Computed values

Q: What does r2SCAN give for FeGeOS in P2_12_12_1?
A: The elastic constant C11 is 104 GPa, the elastic constant C12 is 35.7 GPa, the elastic constant C13 is 33.7 GPa, the elastic constant C22 is 96.3 GPa, the elastic constant C23 is 23.7 GPa and the elastic constant C33 is 59.6 GPa.

Task: estimate the r2SCAN result for TaP2O7 in P21.
Answer: elastic constant C46 -27.1 GPa

Task: estimate the r2SCAN result for Sc2MgIr4In in P4/mmm.
Answer: elastic constant C11 305 GPa, elastic constant C12 100 GPa, elastic constant C13 136 GPa, elastic constant C33 276 GPa, elastic constant C44 103 GPa and elastic constant C66 66.7 GPa

Q: What does r2SCAN give for SrAu11Ga intermetallic in C2/m?
A: The elastic constant C11 is 147 GPa, the elastic constant C12 is 95.8 GPa, the elastic constant C13 is 101 GPa, the elastic constant C22 is 161 GPa, the elastic constant C23 is 120 GPa and the elastic constant C33 is 124 GPa.